Compound & Symmetry & Functional & Remark & Average altermagnetic splitting ⟨ΔE⟩ from HSE06 [eV] \\
\hline
beta-ReO$_2$ & - & a test of r2SCAN's magnetic order (no splitting calculated) & - & 0.000 \\
tetragonal MnTcF$_6$ & P4$_2$nm & a study of an altermagnet's splitting in HSE06 (with r2SCAN's k-mesh correction) & from a coarse k-mesh & 0.022 \\
orthorhombic MgNi$_2$O$_4$ & Imma & a study of an altermagnet's splitting in HSE06 (with r2SCAN's k-mesh correction) & from a coarse k-mesh & 0.061 \\